Calculated properties

Task: estimate the r2SCAN+U result for Ce3 O10 Th2 in No. 12.
Answer: magnetic moment per formula unit 0.00 μB

Task: estimate the DFT-PBE result for Hf1 S4 V1 in No. 10.
Answer: total spin moment 1.03 μB/formula unit

Q: What does DFT-HSE06 give for CuCdGaS3 in C2221?
A: The net magnetic moment per f.u. is 0.00 μ_B.

Q: What does DFT-r2SCAN give for Cu1 La2 Rb1 S4 in No. 63?
A: The magnetic moment is 0.00 μB/formula unit.

Q: What does DFT-r2SCAN give for Cd1 Si1 Y1 in No. 139?
A: The total magnetization is 0.00 μB per formula unit.

Task: estimate the DFT-r2SCAN result for kononovite (NaMg(SO4)F).
Answer: net magnetic moment 0.00 μB per formula unit

Task: estimate the r2SCANh result for AgAsS2 in R-3.
Answer: net magnetic moment 0.00 μB per formula unit

Q: What does DFT-PBEsol give for Co2 Nb1 Ta1 in No. 123 (remark: another spin order may be lower)?
A: The magnetic moment per formula unit is 3.22 μB.

Task: estimate the DFT-r2SCAN result for Fe5Co4Al in P4mm (remark: the magnetic order is undecided).
Answer: magnetic moment per formula unit 0.00 μB

Task: estimate the SOGGA result for Fr1 Mn1 Sb1 in No. 129.
Answer: net moment 0.00 μB/formula unit

Q: What does DFT (LDA) give for Cr1 Na3 O4 in No. 121?
A: The total magnetic moment is 1.00 μB per formula unit.

Task: estimate the DFT-r2SCAN result for Sr2TiVO6 in Fm-3m.
Answer: total spin moment 1.0 μB per formula unit

Q: What does DFT-HSE06 give for Ag2 Be1 Ge1 S4 in No. 82?
A: The net magnetic moment is 0.00 μB/formula unit.

Q: What does DFT-r2SCAN give for Ga3 Nb5 Zn1 in No. 193?
A: The net magnetic moment is 0.00 μB/formula unit.

Task: estimate the DFT-r2SCAN result for Fe1 Ni2 V1 in No. 47.
Answer: total magnetic moment 2.7 μB/formula unit

Task: estimate the DFT-r2SCAN result for Ir1 Ti2 in No. 139.
Answer: total magnetic moment 0.00 μB per formula unit

Q: What does DFT-r2SCAN give for Cr1 Fe11 Si4 in No. 99 (remark: the magnetic order is undecided)?
A: The magnetic moment is 0.00 μB per formula unit.

Task: estimate the DFT-r2SCAN result for Ca3MgGeN4 in Pnna.
Answer: total magnetic moment per formula unit 0.00 μB

Q: What does DFT-HSE06 give for Ba2MgTeO6 in Fm-3m?
A: The magnetic moment per formula unit is 0.00 μB.

Task: estimate the r2SCAN+rVV10 result for K1 S2 Y1 in No. 166.
Answer: total magnetic moment per formula unit 0.00 μB

Q: What does DFT-PBEsol give for Ca1 Hf1 O6 Ru2 in No. 155 (remark: another spin order may be lower)?
A: The total magnetization is 1.86 μB per formula unit.

Task: estimate the DFT-PBEsol result for Ti2 W1 in No. 164.
Answer: total magnetic moment 0.00 μB per formula unit

Q: What does DFT-r2SCAN give for Nb3Mn3ZnSi2 in P-6?
A: The magnetic moment is 8.25 μB/formula unit.

Task: estimate the DFT-r2SCAN result for Bi1 Ir1 Ti6 in No. 200.
Answer: total spin moment 0.00 μB per formula unit

Q: What does MS-PBEl give for Fe5 Ga7 in No. 107 (remark: another spin order may be lower)?
A: The net magnetic moment is 10.21 μB per formula unit.

Q: What does r2SCAN+rVV10 give for N2 Se1 Th2 in No. 164?
A: The total magnetic moment per formula unit is 0.00 μB.

Q: What does DFT-r2SCAN give for Cu1 Mn2 O6 Sb1 in No. 146?
A: The magnetic moment is 8.0 μB/formula unit.

Task: estimate the DFT-r2SCAN result for Fe4 Ir1 in No. 166.
Answer: magnetic moment 12.13 μB/formula unit

Q: What does r2SCAN+rVV10 give for Cu2TiTe3 in Imm2?
A: The total spin moment per formula unit is 0.00 μB.

Q: What does DFT-r2SCAN give for Ni4 P2 Ti1 in No. 136 (remark: the magnetic order is undecided)?
A: The total spin moment per formula unit is 0.71 μB.

Task: estimate the DFT-r2SCAN result for Al2 Li1 Pd1 in No. 225.
Answer: magnetic moment per formula unit 0.00 μB

Q: What does DFT-r2SCAN give for Rb6Cd8O11 in C2/c?
A: The magnetic moment is 0.00 μB per formula unit.